DFT results

Compound & Space group & Theory & Remark & Highest phonon wavenumber at q = 0 (without LO–TO splitting) [cm-1] \\
\hline
Lu$_{3}$O & P6$_{3}$22, No. 182 & HSE06 hybrid DFT & without LO-TO splitting & 291 \\